First-principles data

Nb2Ti3Ir in R-3m; SevenNet-0 (machine-learned potential); volume of the conventional unit cell (hexagonal axes, Z = 3): 313.6 Å³
W2CoNi in C2/m; DFT (PBEsol); volume of the conventional unit cell: 105.7 Å³; number of atoms in the cell: 8